## monoclinic Ba2Cu(AsO4)2 (C2/m)
r²SCAN results
gap slope with pressure: 6.8 meV/GPa
calculated gap slope with log volume: -0.39 eV
calculated least direct gap slope with log volume: -0.60 eV
log moment slope with log volume: 0.05
hydrostatic bulk modulus: 56.6 GPa

## tetragonal GaGe4V20S40 (I-4)
r²SCAN results
gap slope with pressure: 7.8 meV/GPa
calculated gap slope with log volume: -0.52 eV
log moment slope with log volume: 1.21
hydrostatic bulk modulus: 66.4 GPa